First-principles data

Crystal & Symmetry & System & Method & Remark & Result \\
\hline
Be4WO7 & F-43m & temperature: 300, mass of: W, mass: 127.6 & Boltzmann equation in the hybrid HSE06, with W's mass set to 127.6 & - & coherence fraction κ$_{C}$/κ$_{L}$ at 300 K (HSE06 phonon BTE, one element's mass changed) 1.00 %; Γ$_{4ph}$/Γ$_{total}$ of heat-carrying modes (300 K, BTE, HSE06, modified mass for one element) 3.0 %; Λ$_{50}$% of κ$_{L}$ accumulation (300 K, BTE, HSE06, one element's mass changed) 156.2 nm; κ$_{L}$ along a at 300 K (HSE06 BTE, one element's mass changed) 44.78 W/m-K; κ$_{L}$ along b at 300 K (BTE, HSE06, one element's mass modified) 44.78 W/m-K; lattice thermal conductivity along the c axis at 300 K (BTE, HSE06) with the atomic mass of one element altered 44.78 W/m-K \\
BiCuP$_{2}$Se$_{6}$ & No. 15 & - & HSE06+D3 & - & net magnetization 0.00 μB per atom \\
Ba$_{2}$Rh$_{2}$Zn & No. 71 & - & r2SCAN & - & Ba 5p orbital occupancy per atom 5.9; barycentre of the filled part of the Ba 5p band referenced to the Fermi energy -13.57 eV; Rh 4d orbital occupancy per atom 8.9; barycentre of the filled part of the Rh 4d band referenced to the Fermi energy -1.67 eV; Zn 3d orbital occupancy per atom 10; barycentre of the filled part of the Zn 3d band referenced to the Fermi energy -7.10 eV \\
Tutton salt Rb$_{2}$Cu(SO$_{4}$)$_{2}$·6H$_{2}$O & - & - & r2SCAN & - & shortest H–O distance 0.98 angstrom; shortest S–O distance 1.47 angstrom; shortest Cu–O distance 1.95 angstrom; shortest Rb–O distance 2.94 angstrom \\
Y6SnTe2Se3 & C2/m & 119Sn Mössbauer spectrum & r2SCAN+rVV10 & - & Sn Mössbauer shift δ (w.r.t. CaSnO$_{3}$ or SnO$_{2}$) 1.84 mm/s; QS(Sn) 0.12 mm/s; Sn-site V$_{zz}$ -1.47 ×10²¹ V/m²; EFG asymmetry parameter η at the Sn site 0.27 \\
Pbcm CaNb2O4(100) on Amm2 BaTiO3(010) & - & - & r2SCAN+rVV10 & - & closest atomic contact across the interface 2.07 angstrom \\
YSc$_{3}$Zn$_{4}$ & No. 123 & - & SevenNet-0 (machine-learned potential) & - & wavenumber of the lowest-lying optical phonon at the Brillouin zone centre (negative if imaginary) 60.02 cm⁻¹ \\
Zn3P2S8 & P-4n2 & Li on Zn's site, site 2a at 0 0 0, in the growth that favours it most & r2SCAN with HSE06 band edges & further charges may be stable & defect formation energy E^f for a mid-gap Fermi level -0.23 eV \\
AgAlSn & No. 216 & - & LDA & - & Debye temperature derived from elastic moduli 187.0 K \\
chalcopyrite LiGaTe$_{2}$ & No. 122 & (101)-oriented surface & r2SCAN & - & γ$_{surf}$ 0.36 J m-2 \\
La$_{2}$MgTiO$_{6}$ & No. 14 & - & r2SCAN & - & average La vibrational frequency ω$_{av}$ 126 cm⁻¹; average Mg vibrational frequency ω$_{av}$ 352 cm⁻¹; average Ti vibrational frequency ω$_{av}$ 321 cm⁻¹; average O vibrational frequency ω$_{av}$ 396 cm⁻¹ \\
MnPt15Cu4 & P4/mmm & - & r2SCAN & - & calculated energy band gap 0.00 eV \\
ordered Cd$_{0.25}$Hg$_{0.375}$Zn$_{0.375}$Se & No. 156 & - & PET-MAD-S 1.6 (machine-learned potential) & - & wavenumber of the lowest-lying optical phonon at the Brillouin zone centre (negative if imaginary) 16.09 cm⁻¹; mean κ$_{lat}$ (T = 300 K) 0.950 W/m-K; basal-plane (⊥ c) lattice thermal conductivity at T = 300 K 1.146 W/m-K; c-axis lattice thermal conductivity at 300 K 0.556 W/m-K; lattice thermal conductivity (κ$_{xx}$ + κ$_{yy}$ + κ$_{zz}$)/3 at 300 K with one isotope per element 0.962 W/m-K \\
ZrRuGe & No. 46 & - & r2SCAN & - & elastic constant C$_{11}$ 293 GPa; elastic constant C$_{12}$ 131 GPa; elastic constant C$_{13}$ 141 GPa; elastic constant C$_{22}$ 324 GPa; elastic constant C$_{23}$ 127 GPa; elastic constant C$_{33}$ 324 GPa \\
IrGe$_{2}$ & No. 191 & - & PBEsol & - & wavenumber of the lowest-lying optical phonon at the Brillouin zone centre (negative if imaginary) -103.8 cm⁻¹ \\
CaZrSeO$_{6}$ & No. 149 & +1.6% biaxial strain in the (11-20) plane & SCAN+rVV10 & - & calculated energy band gap 2.53 eV \\
Fe$_{3}$NS$_{2}$ & No. 44 & double counting: fixed, bands: pbesol, kelvin: 600 & PBEsol+DMFT at 600 K with a fixed double counting & - & magnetic-ion share of the DMFT DOS at the gap edge where that share is smaller (0 if gapless or if a wide band sets the gap) 0.00 %; mean persistent Fe moment (DMFT) 2.51 μB \\
pyrochlore-type Am$_{2}$Zr$_{2}$O$_{7}$ & - & - & HSE06 & - & calculated energy band gap 2.95 eV \\
Ti$_{3}$RuO$_{8}$ & No. 71 & - & HSE06 & - & valence band DOS mass 3.2 mₑ; effective density of states in the valence band at 300 K 1.4e+20 per cm³ \\
ordered Ba$_{0.5}$Ca$_{0.5}$F & No. 166 & - & r2SCAN & - & elastic constant C$_{11}$ 66.4 GPa; elastic constant C$_{12}$ 28.4 GPa; elastic constant C$_{13}$ 26.3 GPa; elastic constant C$_{33}$ 69.4 GPa; elastic constant C$_{44}$ 21.1 GPa; elastic constant C$_{14}$ -8.5 GPa \\
TlPd$_{3}$O$_{4}$ & No. 225 & electron carriers & r2SCAN + SOC & The undoped crystal's own electrons and holes change the coefficient by 10 μV/K or more up to 10¹⁸ per cm³ at 900 K, and the second set's often at heavier doping and lower temperature too. Those values hang on the gap, and on giving electrons and holes the same relaxation time. r2SCAN usually makes a gap too narrow. HSE06 gives these bands a gap of 1.96 eV & Seebeck coefficient α for a doping density of 1e+18/cm³ at 600 K -676 uV/K; Seebeck coefficient α for a doping density of 1e+19/cm³ at 600 K -480 uV/K; Seebeck coefficient α for a doping density of 1e+20/cm³ at 600 K -302 uV/K; Seebeck coefficient α for a doping density of 1e+21/cm³ at 600 K -191 uV/K \\
LaPdGa$_{6}$ & No. 123 & (100)-oriented surface, LaPdGa$_{2}$-terminated, with 4 Ga beneath & r2SCAN & - & work function 3.84 eV \\
CdY3N & Pm-3m & - & PET-MAD-S 1.6 (machine-learned potential) & without LO-TO splitting & highest-frequency Γ mode without LO–TO splitting 380 cm⁻¹ \\
Mg$_{5}$In$_{2}$ & No. 72 & - & r2SCAN & - & atomic volume 22.9 Å³ per atom \\